Crystal  Symmetry  System  Functional  Remark  Paramagnetic PF (DMFT, 600 K) [μW/(cm K²)]  Electronic contribution to the thermal conductivity of the paramagnetic phase at 600 K (DMFT) [W/m-K]
Fe6GeTe4Se4  C222  double counting: fixed, bands: r2scan, kelvin: 600  r2SCAN+DMFT at 600 K with a fixed double counting  with mostly assumed scattering  2.9  3.9